First-principles data

Compound	Space group	System	Functional	Phonon frequency at which cumulative κ_lat reaches 50% of the total [cm⁻¹]	Phonon frequency at which cumulative κ_lat reaches 90% of the total [cm⁻¹]
BaSrO2	R-3m	at 300 K	DFT (r2SCAN)	65	227
ZnSiP	Cm	at 300 K	r2SCAN+rVV10	109	206
Mg2Al3TiS8	R-3m	at 600 K	DFT (r2SCAN)	66	201
ZnVSiO5	P-1	at 300 K	r2SCAN+U	73	316
PbAc3Ga5O14	P321	at 600 K	DFT (r2SCAN)	52	390
NiIrF6	R-3	at 300 K	r2SCAN+U	60	167
AuAlS2	P6_3/mmc	at 300 K	DFT (r2SCAN)	69	196
Ag2AlBO4	I-4	at 300 K	DFT (r2SCAN)	63	366